Simulation summary

Compound, Space group, Method, Result
Lu2CS, "R-3m, no. 166", hybrid DFT (HSE06), volume of the unit cell (hexagonal axes) 211.0 Å³; number of formula units Z 3
CdYNaF6, "P3, no. 143", r2SCAN+rVV10, volume of the unit cell 106.3 Å³; number of formula units Z 1; volume per atom 11.81 Å³
ordered Ca0.5Ba0.5SnO3, "P4/mmm, no. 123", DFT (r2SCAN), volume of the unit cell 135.7 Å³; number of atoms in the cell 10
AsSe2, "R-3m, no. 166", r2SCAN+D3(BJ), "volume of the unit cell (hexagonal axes, 18 atoms) 418.4 Å³"
A15 SnZr3, "Pm-3n, no. 223", DFT (PBEsol), volume of the unit cell 172.3 Å³; number of atoms in the cell 8
Ag, -, DFT (PBE), volume of the unit cell 72.15 Å³; number of atoms in the cell 4
CoSeI, "Pmmn, no. 59", r2SCAN+rVV10, volume of the unit cell 143.6 Å³; number of formula units Z 2
Sn4SeBr6, "Cm, no. 8", r2SCAN+rVV10, volume of the unit cell (22 atoms) 665.9 Å³; volume per atom 30.27 Å³
FeScF6, R-3, r2SCAN+U, volume of the unit cell (hexagonal axes) 335.0 Å³; number of atoms in the cell 24
Ba4SiGe, "R-3m, no. 166", DFT (PBEsol), volume of the unit cell (hexagonal axes) 722.2 Å³; number of formula units Z 3
Sn6AsTe3S2, "C2/m, no. 12", MACE-MPA-0 (machine-learned potential), volume of the unit cell (24 atoms) 687.5 Å³; volume per atom 28.65 Å³
InScO3, "R-3, no. 148", DFT-LDA, "volume of the unit cell (hexagonal axes, 30 atoms) 353.3 Å³; volume per atom 11.78 Å³"